DFT results

Crystal; Symmetry; Case; Method; Remark; Result
changchengite (IrBiS); -; -; QSGW; -; calculated band gap 1.25 eV
H4FeO2Cl2; C2/m; +3% uniaxial strain along [001]; vdW-DF-cx; doubtful; strain energy Es 1.223 meV/atom
monoclinic molybdenum ditelluride (001) contact to rhombohedral yttrium oxyfluoride (01-12); -; -; r2SCAN+rVV10 with HSE06 band edges; this method failed a lab check: a barrier's change between two metals on one substrate; "electron injection barrier 3.65 eV; hole injection barrier 3.01 eV"
MnCs3O4; Imm2, #44; -; r2SCAN+U; -; "modulus of rigidity 10.4 GPa; tensile modulus 27.4 GPa; Poisson's ratio σ 0.32; mass density 4.58 g/cm^3; bulk modulus (K) 26.1 GPa; universal anisotropy index (5G_V/GR + KV/KR − 6) 1.1"
NdAlO3 (neodymium aluminate); R-3c, #167; -; r2SCAN; -; "electronic dielectric constant 4.24; phonon contribution to the static permittivity 19.2; refractive index n 2.06; birefringence Δn 0.028; sub-gap reflectivity R 0.120; electronic polarizability volume 6.58 Å³ per formula unit"
SnY2C; P6_3/mmc, #194; -; PET-OMat-S (machine-learned potential); -; "elastic modulus C44 40.47 GPa; isotropic Poisson ratio (VRH) 0.232; isotropic aggregate VP 4.921 km/s; vt (polycrystal) 2.908 km/s; Debye temperature (elastic) 339.3 K"
AlIn4P4As; R3m, #160; (11-20) plane strained biaxially by -2%; HSE06; -; "unit-cell edge length a 4.090 Å; lattice parameter c 49.75 Å; mass density 4.656 g/cm^3; average nearest-neighbor distance 2.474 Å; distance from indium to the closest atom in its first coordination shell 2.513 Å; maximum first-shell bond length around indium 2.594 Å"
ZB gallium arsenide; -; Mg–Se defect pair (MgGa–SeAs); HSE06; -; binding energy (> 0 is attractive) for Mg_Ga^{-1} + Se_As^{+1} ⇌ (Mg_Ga-Se_As)^{0} 0.68 eV
Lu2CAt2; P-3m1; at 600 K; r2SCAN+rVV10; -; "lattice thermal conductivity along the a axis within a single 100 nm grain 1.9 W m⁻¹ K⁻¹; b-axis lattice thermal conductivity of a single 100 nm grain 1.9 W m⁻¹ K⁻¹; c-axis lattice thermal conductivity of a single 100 nm grain 0.25 W m⁻¹ K⁻¹"
SbRhF6; R-3, #148; -; SevenNet-0 (machine-learned potential); without LO-TO splitting; maximum zone-center phonon frequency (no LO-TO splitting) 439 cm⁻¹
MgCs2Br3Cl; Immm, #71; -; r2SCAN; -; average electron effective mass 0.39 m_0
Sc4Te5S; C2/m, #12; -; r2SCAN+SOC; The undoped crystal's own electrons and holes change the coefficient by 10 μV/K or more up to 10²¹ per cm³ at 300 K, up to 10²¹ at 600 K and up to 10²¹ at 900 K, and the second set's often at heavier doping and lower temperature too. Those values, of which some even have their sign reversed, hang on the overlap, and on giving electrons and holes the same relaxation time. r2SCAN can close a real gap; "thermopower of the undoped material at 600 K assuming DOS-proportional scattering -21 μV/K; thermopower of the undoped material at 900 K assuming DOS-proportional scattering -27 μV/K"